First-principles data

Task: estimate the DFT (r2SCAN) result for tetragonal CaTiO3 in I4/mcm.
Answer: mean electronic permittivity 5.65
Experimentally, CaTiO3 (Pnma) has an electronic permittivity of 6 (square of refractive index).

Q: What does DFT (r2SCAN) give for B-Nb2O5 in C2/c?
A: The mean electronic permittivity is 5.60, the mean static permittivity is 34.4, the mean polar phonon is 89 meV and the mean phonon is 48 meV.
Experiment gives Nb2O5 (amorphous) a static permittivity of 40.